Calculated properties

## FeInF₆ in R-3, #148
GW (G₀W₀@r2SCAN) results
theoretical bandgap: 6.24 eV

## SrNi₄Bi₁₂ in Im-3, #204
r2SCAN+rVV10 results
number of 3d electrons per nickel atom in filled states: 8.9
occupied Ni 3d band centre relative to EF: -2.05 eV
number of 6s electrons per bismuth atom in filled states: 1.9
occupied Bi 6s band centre relative to EF: -11.09 eV
number of 6p electrons per bismuth atom in filled states: 3.3
occupied Bi 6p band centre relative to EF: -3.02 eV

## C₁₄H₁₄Cl₂N₄O₄ in P2₁/c, #14
r2SCAN+rVV10 results
number of 2p electrons per carbon atom in filled states: 2.5
DOS-weighted average of E − E_VBM over occupied C 2p states: -5.61 eV
number of 1s electrons per hydrogen atom in filled states: 0.6
DOS-weighted average of E − E_VBM over occupied H 1s states: -6.87 eV
number of 2p electrons per oxygen atom in filled states: 4.6
DOS-weighted average of E − E_VBM over occupied O 2p states: -4.30 eV

## WO2F2 in Cmcm, at 600 K
r2SCAN+rVV10 results
Λ_median of heat-carrying phonons: 3.1 nm
median group velocity vg of the heat carriers: 3.0 km s⁻¹
median phonon lifetime (heat-carrying modes): 0.92 ps

## Ni4GeSi3 in P21/m
r2SCAN results
nickel 3d density of states at the Fermi energy per eV per nickel atom: 0.26
germanium 4s density of states at the Fermi energy per eV per germanium atom: 0.050
germanium 4p density of states at the Fermi energy per eV per germanium atom: 0.19
silicon 3p density of states at the Fermi energy per eV per silicon atom: 0.18

## MgCo₃In₂ in P4/mmm, #123
r2SCAN results
electric field gradient (EFG) Vzz at magnesium nuclei: 0.40 ×10²¹ V/m²
Mg quadrupolar asymmetry parameter ηQ: 0.63
Mg quadrupolar coupling magnitude: 1.91 MHz
highest Mg NQR frequency: 0.536 MHz
electric field gradient (EFG) Vzz at indium nuclei: 1.46 ×10²¹ V/m²
In quadrupolar asymmetry parameter ηQ: 0.84

## NiPd14Te in Amm2
r2SCAN results
D(EF) with spin-orbit interaction: 1.23 per eV per atom

## TiS in P6₃/mmc, #194
PBEsol results
ΔHf: -1.59 eV atom⁻¹
lab value: formation enthalpy = -65 kcal/mol (298 K)

## Pd2PtSb4 in C2/m
r2SCAN results
energy width ΔE of the hyperbolic window: 0.00 eV
avg. Im ε_inter for λ from 800 to 2500 nm: 47

## SbOF in P212121
r2SCAN+D4 results
calculated density: 5.07 g/cm³
energy above the convex hull of competing phases: 37 meV/atom

## GeSb₂Se₄ in R-3m, #166, hole carriers
r2SCAN with spin–orbit coupling results
remark: The undoped crystal's own electrons and holes change the coefficient by 10 μV/K or more up to 10¹⁹ per cm³ at 600 K and up to 10¹⁹ at 900 K, and the second set's often at heavier doping and lower temperature too. Those values hang on the gap, and on giving electrons and holes the same relaxation time. r2SCAN usually makes a gap too narrow. HSE06 gives these bands a gap of 0.30 eV
Seebeck coefficient at 900 K and a carrier concentration of 1e+18 cm⁻³: 54 μV K⁻¹
Seebeck coefficient at 900 K and a carrier concentration of 1e+19 cm⁻³: 207 μV K⁻¹
Seebeck coefficient at 900 K and a carrier concentration of 1e+20 cm⁻³: 253 μV K⁻¹
Seebeck coefficient at 900 K and a carrier concentration of 1e+21 cm⁻³: 111 μV K⁻¹

## Sc₃MoO₆ in R-3, #148
r2SCAN+U shifted to the HSE06 gap results
lowest photon energy with direct absorption coefficient α_dir ≥ 1 μm⁻¹: 3.32 eV
theoretical excess of the optical onset over the energy gap: 0.20 eV
lowest photon energy with direct absorption coefficient α_dir ≥ 10 μm⁻¹: 4.21 eV
absorption coefficient at 589 nm from direct transitions: 0.00 per μm
maximum theoretical PV efficiency for a 0.5-micrometer-thick absorber (direct absorption only): 2.2 %

## Sr₂ScRuO₆ in P2₁/c, #14
r2SCAN results
V/N: 12.7 Å3/atom

## TiNi₁₂Zn₃ in P4/mmm, #123
r2SCAN results
density of states at the Fermi level: 0.64 per eV per atom

## Y₃Ni₂Ge₃ in Cmcm, #63
r2SCAN results
density of states at the Fermi level: 0.30 per eV per atom

## H₈NC₃Cl in P2₁/c, #14, +2.4% strain applied along the [010] axis
r2SCAN+D3(BJ)-ATM results
total (electronic + ionic) dielectric constant: 4.0

## NiAuIn₂(0001) surface in P-3m1, #164, terminated by In over Ni
r2SCAN results
E_vac − EF: 3.98 eV

## Tl₂CaS₄ in R-3m, #166
HSE06+D3 results
ΔHf: -0.79 eV atom⁻¹

## YSc2Ni in Immm
r2SCAN results
electric field gradient (EFG) Vzz at nickel nuclei: 3.92 ×10²¹ V/m²
Ni quadrupolar asymmetry parameter ηQ: 0.99
Ni quadrupolar coupling magnitude: 15.4 MHz
highest Ni NQR frequency: 8.85 MHz

## La₂TiIr₃Ge₄ in P-4m2, #115
r2SCAN results
lanthanum 5d density of states at the Fermi energy per eV per lanthanum atom: 0.63
lanthanum 4f density of states at the Fermi energy per eV per lanthanum atom: 0.12
titanium 3d density of states at the Fermi energy per eV per titanium atom: 1.33
iridium 5d density of states at the Fermi energy per eV per iridium atom: 0.61
germanium 4s density of states at the Fermi energy per eV per germanium atom: 0.042
germanium 4p density of states at the Fermi energy per eV per germanium atom: 0.38

## Tl2ZrSeS2 in P21/m
HSE06 results
theoretical min. direct gap: 1.19 eV
bandgap calculated with spin–orbit coupling (SOC): 1.16 eV
theoretical SOC-corrected minimum direct gap: 1.16 eV

## Sc₆TeO₁₂ in R-3, #148
r2SCAN results
hole polaron level depth (ε_pol − E_VBM): 1.92 eV
energy gain upon hole self-trapping: 0.67 eV
depth of the self-trapped hole level on O: 1.92 eV

## CrTa₂O₆ in P-1, #2
r2SCAN+U results
effective mass of electrons at an angle of 22° to [110]: 1.3 m₀
electron m* at 9° relative to the a–b plane normal: 1.4 m₀
effective mass of electrons at an angle of 17° to [1−10]: 3.5 m₀

## NiP₃O₉ in P-1, #2
r2SCAN+U results
total magnetic moment per atom: 0.00 μ_B/atom

## ilmenite-type CaSnO₃(10-14)/cubic MgAl₂O₄(110)
r2SCAN+rVV10 with HSE06 band edges results
VBO (CaSnO₃ − MgAl₂O₄): -0.36 eV
CBO (CaSnO₃ − MgAl₂O₄): -2.82 eV

## NbRuRhCu in Pmmm, #47
HSE06 results
softest optical mode frequency at q = 0 (negative if unstable): 125.0 cm-1

## SnGeS2 in Pmc21, at 600 K
r2SCAN+rVV10 results
lattice thermal conductivity κL of an individual 100 nm crystallite along the a axis: 1.9 W/(m K)
κL along b in a single 100 nm grain: 0.76 W/(m K)
c-axis κph within one 100 nm crystallite: 0.62 W/(m K)

## AgTaWO₆ in R3, #146, at T = 600 K
r2SCAN results
lattice thermal conductivity κL: 2.7 W/(m K)
isotopically pure κph: 2.7 W/(m K)
lattice thermal conductivity at a grain size of 100 nm: 2.6 W/(m K)
lattice thermal diffusivity (D_lat): 0.91 mm²/s
constant-volume heat capacity: 2.98 MJ/(m³ K)
specific-heat-weighted anharmonic phonon linewidth in percent of frequency: 6.6

## zircon-type ScVO₄, F on the O site
HSE06 results
remark: further charges may be stable
PL FWHM (300 K, hole capture, initial charge 0): 0.82 eV

## Ca₂Cr₂O₇ in P-1, #2
r2SCAN+U results
valence-band hole effective mass at an angle of 10° to c: 2.8 m₀
effective mass of holes at an angle of 11° to [110]: 4.5 m₀
effective mass of holes at an angle of 22° to [1−10]: 11 m₀

## CuSc₀.₂₃₃Ga₀.₇₆₇O₂ in R-3m, #166, random solid solution
r2SCAN results
ΔHf: -1.74 eV atom⁻¹

## AgS₂O₇ in P-1, #2, at T = 300 K
r2SCAN results
constant-volume heat capacity: 1.78 MJ/(m³ K)